| Crystal | Space group | Method | Néel temperature TN with the 4f magnetic moments neglected [K] | Molecular-field ordering temperature without the contribution of the 4f moments [K] | Curie–Weiss temperature excluding 4f moments [K] | Bandwidth of spin-wave excitations [meV] | Highest magnon speed [km s⁻¹] |
|---|---|---|---|---|---|---|---|
| Ba2Nd2Fe4O11 | Cmmm | r2SCAN | 748 | 1080 | -1050 | 129 | 44 |